Q: What does PBEsol, Reuss's bound at 300 K give for cubic ZrP (space group #225)?
A: The Reuss bulk modulus at 300 K by PBEsol is 142 GPa.

Q: What does PBEsol, Reuss's bound at 300 K give for beta-TaON (space group P21/c)?
A: The Reuss bulk modulus at 300 K by PBEsol is 280 GPa.